Calculated properties

Sc2InGaO6 in R3, no. 146 by DFT-PBE -> unit cell volume (hexagonal axes, 30 atoms) 353.8 Å³
La2Pd3CuIn4 in P-4m2, no. 115 by DFT (r2SCAN) -> unit cell volume 227.0 Å³, number of atoms in the cell 10, volume per atom 22.70 Å³
Ag2Au3Sn in C2, no. 5 by PET-OMat-S (machine-learned potential) -> volume of the conventional unit cell 226.6 Å³, number of atoms in the cell 12
Cu3ZnV4O14 in P1, no. 1 by DFT (r2SCAN) -> conventional cell volume (22 atoms) 292.2 Å³
MgZn4Te5 in P3m1 by r2SCAN+rVV10 -> unit cell volume (20 atoms) 585.0 Å³, volume per atom 29.25 Å³
4H-SiC in P63mc by Vashishta (force field) -> conventional cell volume 82.36 Å³, number of atoms in the cell 8
cubic lead fluoride by DFT (LDA) -> unit cell volume 195.7 Å³, number of atoms in the cell 12
EuCo2Ga3 in Cmcm, no. 63 by DFT-PBE -> cell volume (Z = 4) 401.3 Å³, volume per atom 16.72 Å³
Cs3CuSiTe4 in P212121, no. 19 by hybrid DFT (HSE06) -> volume of the conventional unit cell (36 atoms) 1494 Å³
SrNiPdGaSi in Pma2, no. 28 by DFT-PBEsol -> unit cell volume (20 atoms) 350.8 Å³
Y3CuAl3Sn2 in P-62m by MS-B86bl -> conventional cell volume (Z = 1) 197.5 Å³
NiMnN in P4/mmm by r2SCAN+rVV10 -> cell volume (Z = 1) 30.36 Å³
V3Se5 in C2/m, no. 12 by r2SCAN+rVV10 -> unit-cell volume 750.1 Å³, number of atoms in the cell 32
Cs2AuF4 in I4/mmm, no. 139 by SevenNet-l3i5 (machine-learned potential) -> volume of the conventional unit cell 313.0 Å³, number of atoms in the cell 14, volume per atom 22.35 Å³
NiC6 in P6/mmm by GFN1-xTB (tight binding) -> unit cell volume 60.43 Å³, number of formula units Z 1
Na2AgCl in Cmcm by SevenNet-0 (machine-learned potential) -> conventional cell volume (Z = 4) 419.0 Å³